Simulation summary

InGa2PSb2 (Cm, no. 8) by PBEsol => G_Hill 30.60 GPa, Young's modulus (Voigt–Reuss–Hill average) 77.49 GPa, ν (Hill average) 0.266, theoretical Vickers hardness (Hv, empirical model) 4.621 GPa, polycrystalline longitudinal sound velocity 4.227 km s⁻¹, transverse acoustic velocity vT in polycrystalline form 2.386 km s⁻¹
GdAgOTe (P4/nmm, no. 129) by MACE-MPA-0 (machine-learned potential) => G_Hill 28.05 GPa, Young's modulus (Voigt–Reuss–Hill average) 72.94 GPa, elastic stiffness coefficient c11 107.6 GPa, elastic stiffness coefficient c12 54.63 GPa, elastic stiffness coefficient c13 38.68 GPa, elastic stiffness coefficient c33 79.95 GPa
HfSnO4 (Pmn21, no. 31) by PBEsol => G_Hill 94.27 GPa, Young's modulus (Voigt–Reuss–Hill average) 244.4 GPa, ν (Hill average) 0.296, polycrystalline longitudinal sound velocity 5.744 km s⁻¹, transverse acoustic velocity vT in polycrystalline form 3.091 km s⁻¹
Co4Ga (I4/m, no. 87) by PBEsol => G_Hill 79.35 GPa, Young's modulus (Voigt–Reuss–Hill average) 211.5 GPa, elastic stiffness coefficient c11 300.6 GPa, elastic stiffness coefficient c12 154.2 GPa, elastic stiffness coefficient c13 179.4 GPa, elastic stiffness coefficient c33 267.1 GPa